Simulation summary

crystal, space group, functional, result
monoclinic Cs2PrSmS4, No. 10, r²SCAN+rVV10, unit-cell volume 245.4 Å³; number of formula units Z 1
monoclinic CaScAlSiO6, No. 14, DFT (r2SCAN), cell volume 468.0 Å³; number of atoms in the cell 40
tetragonal EuCo4P3, No. 123, optPBE-vdW, cell volume V (Z = 1) 112.7 Å³
ilmenite NaBiO3, R-3, hybrid DFT (HSE06), "volume of the conventional unit cell (hexagonal axes, 30 atoms) 431.1 Å³"
YBr3, R-3, PET-MAD-S 1.6+D3(BJ) (machine-learned potential), volume of the conventional unit cell (hexagonal axes) 831.4 Å³; number of atoms in the cell 24
orthorhombic PdPtSi2, No. 31, PET-OMAD-S (machine-learned potential), volume of the conventional unit cell (8 atoms) 117.6 Å³
tetragonal copper(I) iodide (CuI), No. 129, r²SCAN+rVV10, unit cell volume (Z = 2) 104.4 Å³; volume per atom 26.11 Å³
monoclinic Zr4RuSi4, No. 12, PET-OMat-S (machine-learned potential), unit cell volume 310.8 Å³; number of atoms in the cell 18
GdMo2BeB5, P63/mmc, DFT (r2SCAN), cell volume V 178.4 Å³; number of formula units Z 2
cubic Ni2CuAl, No. 225, DFT (r2SCAN), unit-cell volume 180.2 Å³; number of formula units Z 4
tetragonal Hf3Ru2Ir, No. 123, DFT (r2SCAN), volume of the unit cell 102.2 Å³; number of atoms in the cell 6
AgGaTe2, R-3m, PET-OMat-S (machine-learned potential), unit cell volume (hexagonal axes) 303.2 Å³; number of atoms in the cell 12
Mg2CuAl, Amm2, DFT (r2SCAN), conventional cell volume 139.6 Å³; number of atoms in the cell 8
orthorhombic MgAu3B, No. 38, TM, cell volume V (10 atoms) 160.8 Å³
LiNbO3-type ZnGeO3, R3c, DFT (r2SCAN), unit cell volume (hexagonal axes) 284.4 Å³; number of formula units Z 6
double perovskite SFMO, No. 87, r²SCAN+U, cell volume (Z = 2) 246.2 Å³